Y4IrPd3 [Pmm2] was studied in r2SCAN meta-GGA, where its unit-cell volume (Z = 1) equals 176.2 Å³ and its volume per atom equals 22.02 Å³.
Within BEEF-vdW, hexagonal CoIr3Ge2 [P-6m2, hexagonal] is found to have a unit cell volume of 84.81 Å³ and a number of formula units Z of 1.
Within r2SCAN meta-GGA, monoclinic Sr2CaTaO6 [C2/m, monoclinic] is found to have a unit cell volume (20 atoms) of 289.7 Å³ and a volume per atom of 14.49 Å³.
Within DFT (PBE), rhombohedral Li2SnWTe6 [R3, rhombohedral] is found to have a unit-cell volume (hexagonal axes, 30 atoms) of 943.4 Å³ and a volume per atom of 31.45 Å³.
orthorhombic Ta3CB2 [Amm2, orthorhombic] was studied in optB88-vdW, where its unit cell volume (Z = 4) equals 291.8 Å³ and its volume per atom equals 12.16 Å³.
trigonal Mg6Ti2N [P-3m1, trigonal] was studied in r2SCAN meta-GGA, where its cell volume V equals 167.6 Å³ and its number of formula units Z equals 1.
Within r2SCAN meta-GGA, rhombohedral Re3PtS4Te4 [R3m, rhombohedral] is found to have a volume of the conventional unit cell (hexagonal axes, 36 atoms) of 842.3 Å³.
Within PET-OMat-S (machine-learned potential), tetragonal RuRh4Al5 [P4/m, tetragonal] is found to have a volume of the unit cell of 134.7 Å³, a number of atoms in the cell of 10 and a volume per atom of 13.47 Å³.
Within r2SCAN meta-GGA, cubic Lu2Si2O7 [Fd-3m, cubic] is found to have a cell volume V (Z = 8) of 860.6 Å³.
Within DFT (PBEsol), tetragonal Al2LaPtGa [I4mm, tetragonal] is found to have a unit cell volume (Z = 2) of 196.9 Å³.
tetragonal TaWIr6 [P4/mmm, tetragonal] was studied in mBEEF, where its unit cell volume (8 atoms) equals 112.9 Å³ and its volume per atom equals 14.11 Å³.
Within r2SCAN+rVV10, orthorhombic LiAlTe2 [Pna21, orthorhombic] is found to have a volume of the conventional unit cell of 476.2 Å³, a number of atoms in the cell of 16 and a volume per atom of 29.76 Å³.
Within DFT (PBE), orthorhombic Au4PbSnP4 [Amm2, orthorhombic] is found to have a volume of the unit cell (Z = 2) of 427.5 Å³.
Within r2SCAN+U, monoclinic NaCr2MoF8 [C2/m, monoclinic] is found to have a cell volume V (Z = 2) of 324.5 Å³.
Within HSE06 hybrid DFT, hexagonal LaCuO2 [P63/mmc, hexagonal] is found to have a volume of the unit cell (Z = 2) of 144.7 Å³.
Within MACE-MPA-0+D3(BJ) (machine-learned potential), tetragonal Cu2ZnSnS4 [I-42m, tetragonal] is found to have a unit cell volume of 313.5 Å³ and a number of formula units Z of 2.
rock salt CaTe was studied in DFT (PBEsol), where its conventional cell volume (8 atoms) equals 250.0 Å³.
Within DFT (PBEsol), cubic LiMgTl2 [Fm-3m, cubic] is found to have a conventional cell volume (Z = 4) of 356.0 Å³.
hexagonal Er2CoGa3 [P63/mmc, hexagonal] was studied in r2SCAN meta-GGA, where its conventional cell volume equals 448.8 Å³, its number of formula units Z equals 4 and its volume per atom equals 18.70 Å³.
Cd2HgZnTe4 [P-4m2] was studied in DFT (PBEsol), where its unit cell volume (8 atoms) equals 260.9 Å³.
Within r2SCAN meta-GGA, orthorhombic Rb2TlAsO4 [Imm2, orthorhombic] is found to have a conventional cell volume of 324.1 Å³, a number of atoms in the cell of 16 and a volume per atom of 20.26 Å³.
orthorhombic YAsTe [Pnma, orthorhombic] was studied in r2SCAN+rVV10, where its volume of the unit cell (Z = 4) equals 301.9 Å³ and its volume per atom equals 25.16 Å³.
orthorhombic FeB [Pnma, orthorhombic] was studied in DFT (PBEsol), where its volume of the unit cell equals 61.87 Å³, its number of formula units Z equals 4 and its volume per atom equals 7.733 Å³.
Within MS2, alpha-Sn [Fd-3m] is found to have a unit-cell volume of 276.9 Å³ and a number of atoms in the cell of 8.